Calculated properties

La3Pt2Ga3 in P-62m by DFT (r2SCAN) => electrons per atom (filled shells, La 5d) 2.1, band centre from the Fermi level (filled shells, La 5d) -2.59 eV, electrons per atom (filled shells, La 4f) 0.2, band centre from the Fermi level (filled shells, La 4f) -1.94 eV, electrons per atom (filled shells, Pt 5d) 8.9, band centre from the Fermi level (filled shells, Pt 5d) -3.39 eV
Hf2Mo2C3N in Pmmm by PBEsol+DMFT => largest lasting moment of a d shell in the paramagnet 0.147 μB, largest instantaneous moment of a d shell 1.735 μB, mass enhancement of the quasiparticles 1.126
SrSi7N10 in Pc, O on N's site, site 2a at 0.2 0.16 0.33 by hybrid DFT (HSE06) => transition level above valence band (+1/-1) 3.86 eV, transition level below conduction band (+1/-1) 1.47 eV
Mg3ZnO4 in P-43m by DFT (r2SCAN) => bulk modulus 131 GPa
CaNiIn4 in Pmma by DFT (r2SCAN) => density 6.87 g/cm³, energy above competing phases 59 meV/atom, cohesive energy 3.05 eV/atom, states at Fermi level 0.37 per eV per atom
Ba2LaMnTe5 in Cmc21 by r2SCAN+rVV10 shifted to the HSE06 gap => refractive index at long wavelengths 3.16, electronic permittivity 9.98, refractive index at 589 nm 2.39, birefringence at long wavelengths 0.624, birefringence at 589 nm 0.809, onset of direct absorption at 1 per μm 0.77 eV
Mg4MnTe4S in I-4 by r2SCAN+rVV10 and HSE06 => electronic permittivity 5.01, ionic permittivity 2.35, refractive index 2.24, birefringence 0.002, reflectance below the gap 0.146, electronic polarisability 41.6 Å³ per formula unit
In2Te3 in I41md by r2SCAN+rVV10 => hole mass (in the ab plane) 0.57 m_e, hole mass (along c) 1.6 m_e [expt.: In2Te3 (α, F-43m): hole mass = 1.23 m_e (334 K, Hall effect), hole mass = 1.23 m_e]
Ti3TaSn2C2 in P3m1 by DFT (r2SCAN) => wavelength (dip in reflectance) 580 nm, reflectance (dip in reflectance) 44 %
Y3RuAg in C2/m by DFT (r2SCAN) => elastic constant (C44) 15.5 GPa, elastic constant (C55) 8.8 GPa, elastic constant (C66) 13.0 GPa, elastic constant (C15) -3.7 GPa, elastic constant (C25) -0.3 GPa, elastic constant (C35) -0.9 GPa
MnIr3Al2 in P4/mmm by DFT (r2SCAN) => states at the Fermi level 0.21 per eV per atom
SnSb4Se7 in P-3m1 by r2SCAN+rVV10 => elastic constant C33 42.15 GPa, elastic constant C44 23.20 GPa, Poisson's ratio (Hill average) 0.245
SrAg(SeO3)2 in C2/c, at T = 600 K by DFT (r2SCAN) => frequency below which heat is carried (50%) 43 cm-1, frequency below which heat is carried (90%) 141 cm-1
LaYB12 in Fm-3m by DFT (r2SCAN) => plasma frequency 5.83 eV, rms Fermi velocity 10.5 ×10⁵ m/s, resistivity times mean free path 15.7 ×10⁻¹⁶ Ω m²
NiPdPtAl in Pmmm by DFT (r2SCAN) => plasma frequency 4.56 eV, rms Fermi velocity 4.42 ×10⁵ m/s, resistivity times mean free path 12.2 ×10⁻¹⁶ Ω m², lowest plasma frequency 4.16 eV, highest plasma frequency 5.18 eV, resistivity times mean free path along best axis 9.95 ×10⁻¹⁶ Ω m²
LiMgCuGa in F-43m by DFT (r2SCAN) => net magnetic moment 0.00 μB per atom